{"formula": "rhombohedral Al2O3(0001)/rhombohedral Ga2O3(0001) heterointerface", "xc": "r²SCAN+rVV10 with HSE06 band edges", "barrier height for holes going from Al2O3 to Ga2O3 [eV]": -0.0660, "barrier height for electrons going from Ga2O3 to Al2O3 [eV]": 3.50, "expt.": "the interface of Al2O3 with Ga2O3: conduction band offset = 3.16 eV (Al2O3's edge is the higher, single crystal, Al2O3 by PVD, XPS Kraut method); the interface of Ga2O3 with Al2O3 (γ): valence band offset = 0.74 eV (Ga2O3's edge is the higher, film, γ-Al2O3 on β-Ga2O3, XPS)"}
{"formula": "tetragonal InGaAs2(100) [zincblende (110)]/tetragonal ZnSnP2(110) heterointerface", "xc": "r²SCAN+rVV10 with HSE06 band edges", "remark": "not checked against measurements", "barrier height for holes going from InGaAs2 to ZnSnP2 [eV]": 0.51, "barrier height for electrons going from ZnSnP2 to InGaAs2 [eV]": -0.65}